Computed values

Formula	Space group	System	Method	Remark	Result
Mg23 Th6	No. 225	-	DFT-r2SCAN	-	Th 6d orbital occupancy per atom 3.8; occupied Th 6d band centre relative to E_F -1.29 eV; Th 5f orbital occupancy per atom 0.3; occupied Th 5f band centre relative to E_F -0.80 eV
N8 O6 P6 Ra3	No. 147	-	r2SCAN with spin–orbit coupling	-	hole-band spin splitting 0.00 meV; linear-in-k valence-band spin-splitting parameter 0.00 eV Å; CB spin splitting 0.00 meV; CB spin-splitting coefficient α 0.00 eV Å
Mg1 Nb1 Zn2	No. 225	-	DFT-PBEsol	-	minimum optical phonon frequency ω_min at the Γ point (imaginary modes negative) 149.7 cm⁻¹; λ_ep 0.525; average distance an electron travels between collisions at 300 K 2.886 nm
Br6 Ho1 In1 Sr1	No. 163	-	DFT-HSE06	4f levels left out	calculated minimum vertical gap between the valence and conduction bands 4.04 eV
ZrMnGe2	P4/nmm	-	DFT-r2SCAN	-	net magnetization 0.00 μ_B/atom
Fe₂(SeO₃)₃·H₂O	No. 14	-	r2SCAN+U	-	volume per atom 13.3 Å3/atom
Ir2 Mn1	No. 8	-	DFT-r2SCAN	-	rigidity modulus 136 GPa; Young's modulus 347 GPa; Poisson ratio 0.27; ρ_calc 17.4 g/cm^3; bulk modulus 252 GPa; A^U 0.20
Al1 O6 Sn1 Ta1	No. 102	-	r2SCAN+rVV10	-	volume per atom 10.8 Å3/atom
Pb1 Pt3 Sb2	No. 63	-	DFT-r2SCAN	-	volume per atom 21.4 Å3/atom
Y2Rh3Au	R-3m	-	r2SCAN+rVV10	-	DOS near E_F (about ±0.4 eV) 0.730 states/eV per atom
Mg1 Ni1 O7 P2	No. 5	-	PBEsol+U	signs depend on the cell's orientation	piezoelectric matrix element d14 (strain-charge form) -2.4 pC/N; piezoelectric matrix element d16 (strain-charge form) -9.3 pC/N; piezoelectric matrix element d21 (strain-charge form) 0.7 pC/N; piezoelectric matrix element d22 (strain-charge form) -0.9 pC/N; piezoelectric matrix element d23 (strain-charge form) 0.8 pC/N; piezoelectric matrix element d25 (strain-charge form) -0.8 pC/N
monoclinic zirconium(IV) oxide	No. 14	T = 600 K	DFT-r2SCAN	-	median mean free path (MFP) of heat-conducting phonons 9.5 nm; median v_g (heat carriers) 3.6 km/s; median heat-carrier lifetime 2.6 ps